Computed values

UBC [Cmcm, No. 63] / DFT (r2SCAN) / formation enthalpy: -0.52 eV atom⁻¹
Cs2Pb(OH)6 [R-3] / DFT (r2SCAN) / formation enthalpy: -1.24 eV atom⁻¹
calcium zinc silicide (CaZnSi) [P6_3/mmc, No. 194] / hybrid DFT (HSE06) / formation enthalpy: -0.46 eV atom⁻¹
V6RuPd intermetallic [Pm-3, No. 200] / SevenNet-0 (machine-learned potential) / formation enthalpy: -0.23 eV atom⁻¹
lithium ruthenium oxide (Li3Ru2O6) [C2/m, No. 12] / DFT (r2SCAN) / formation enthalpy: -1.58 eV atom⁻¹
Si3As4 [P-43m, No. 215] / DFT (r2SCAN) / formation enthalpy: -0.05 eV atom⁻¹
osmium telluride (Os3Te) [P6_3/mmc, No. 194] / DFT (r2SCAN) / formation enthalpy: 1.04 eV atom⁻¹
CuCd2AlSe4 [I-4] / DFT (r2SCAN) / formation enthalpy: -0.76 eV atom⁻¹
K4HClBr2 [P2/m, No. 10] / PET-OMAD-S (machine-learned potential) / formation enthalpy: -1.46 eV atom⁻¹
Rb2Ca2Si3O9 [Pc] / DFT (r2SCAN) / formation enthalpy: -3.00 eV atom⁻¹
Ra4Mo3O10 [Immm] / r2SCAN+U / formation enthalpy: -2.55 eV atom⁻¹
MgYSeS [Pmmn, No. 59], no spin / DFT (r2SCAN) / formation enthalpy: -1.79 eV atom⁻¹
Al8Te3Se [Amm2, No. 38] / DFT (PBEsol) / formation enthalpy: -0.01 eV atom⁻¹
alpha-FeF3 / r2SCAN+U / formation enthalpy: -2.64 eV atom⁻¹; vs experiment: formation enthalpy -1020 kJ/mol
manganese gold copper nitride (Mn2AuCuN) [P4/mmm, No. 123] / BEEF-vdW / formation enthalpy: -0.13 eV atom⁻¹
BaSn2 [P-3m1] / DFT (r2SCAN) / formation enthalpy: -0.70 eV atom⁻¹